DFT results

PBEsol run on YBiO3 [#161] finished: volume of the conventional unit cell (hexagonal axes) = 460.5 Å³, number of formula units Z = 6
r²SCAN run on LaAlO3 [Imma] finished: volume of the conventional unit cell = 218.0 Å³, number of atoms in the cell = 20
r2SCAN+rVV10 run on Zr3Te3SeS [R-3m] finished: cell volume V (hexagonal axes, 48 atoms) = 1252 Å³
r²SCAN run on Ag2CdSiO4 [#7] finished: volume of the unit cell = 225.8 Å³, number of formula units Z = 2, volume per atom = 14.11 Å³
MACE-MPA-0 (machine-learned potential) run on NaLi2AcP2 [#164] finished: unit-cell volume (Z = 1) = 123.2 Å³
AM05 run on RhZn2Ga [#123] finished: volume of the conventional unit cell (4 atoms) = 54.19 Å³
PET-OMat-S (machine-learned potential) run on TaW2Mo8 [C2/m] finished: volume of the unit cell = 353.1 Å³, number of formula units Z = 2
PBEsol run on LaFe2Si [#166] finished: unit cell volume (hexagonal axes) = 213.2 Å³, number of atoms in the cell = 12
r2SCAN+U run on CaLa4Mo2O12 [#2] finished: conventional cell volume = 278.7 Å³, number of atoms in the cell = 19
PBEsol run on In4SbBi3 [P-43m] finished: unit cell volume (8 atoms) = 296.7 Å³, volume per atom = 37.09 Å³
r²SCAN run on Ca2EuCoO5 [P4mm] finished: volume of the conventional unit cell (Z = 1) = 110.6 Å³, volume per atom = 12.29 Å³
r²SCAN run on Mg4PoSe3 [#164] finished: cell volume V (Z = 3) = 540.5 Å³, volume per atom = 22.52 Å³
PET-MAD-S 1.6 (machine-learned potential) run on fluorite-type PtGa2 [Fm-3m] finished: volume of the conventional unit cell (Z = 4) = 210.4 Å³, volume per atom = 17.54 Å³
PET-OMAD-S (machine-learned potential) run on Be2SnPbBi4 [#82] finished: unit cell volume (Z = 2) = 491.9 Å³, volume per atom = 30.75 Å³
MACE-MPA-0 (machine-learned potential) run on PdV7Ge4 [#164] finished: cell volume = 165.1 Å³, number of atoms in the cell = 12, volume per atom = 13.76 Å³
r²SCAN run on Sc3AsSe2 [#71] finished: unit cell volume = 245.6 Å³, number of atoms in the cell = 12
LDA run on GeHfO4 [#65] finished: unit cell volume (Z = 2) = 129.7 Å³, volume per atom = 10.81 Å³
r²SCAN run on Hf4Nb4TlSi8Sb4Te4 [#65] finished: cell volume = 1082 Å³, number of formula units Z = 2
PBEsol run on KTlCl4 [#88] finished: cell volume V (24 atoms) = 722.9 Å³
SG4 run on AgCuPdSn [Pmmm] finished: unit-cell volume (4 atoms) = 63.35 Å³, volume per atom = 15.84 Å³
HSE06 run on Mo3Co2Ni [#187] (remark: doubtful) finished: unit cell volume (Z = 1) = 81.30 Å³
PET-OMat-S (machine-learned potential) run on Zr2Fe7 [#12] finished: unit cell volume = 245.3 Å³, number of formula units Z = 2
PBEsol run on Zn2SeS [P-4m2] finished: volume of the conventional unit cell (4 atoms) = 83.12 Å³
GFN1-xTB (tight binding) run on GeSi5 [#21] finished: volume of the conventional unit cell = 536.9 Å³, number of formula units Z = 4, volume per atom = 22.37 Å³
r²SCAN run on CaRh4Si6 [#187] finished: volume of the unit cell (Z = 1) = 162.9 Å³
r2SCAN+D4 run on LaTe3 [#63] finished: volume of the unit cell = 521.8 Å³, number of atoms in the cell = 16
r2SCAN+rVV10 run on ZrOSe [R-3m] finished: cell volume (hexagonal axes) = 323.8 Å³, number of atoms in the cell = 18, volume per atom = 17.99 Å³
r²SCAN run on CrTe8Se7O32 [#1] finished: conventional cell volume = 754.1 Å³, number of atoms in the cell = 48
r²SCAN run on Y2Cu4SnGe3 [P-4m2] finished: unit cell volume (10 atoms) = 176.2 Å³, volume per atom = 17.62 Å³
PBEsol run on PbZn2SeTe2 [#44] finished: unit cell volume (Z = 2) = 372.8 Å³
r²SCAN run on BaMgPt2O6 [#38] finished: volume of the unit cell (Z = 2) = 245.6 Å³
MACE-MPA-0 (machine-learned potential) run on anatase TiO2 [#141] finished: cell volume V = 141.7 Å³, number of formula units Z = 4, volume per atom = 11.81 Å³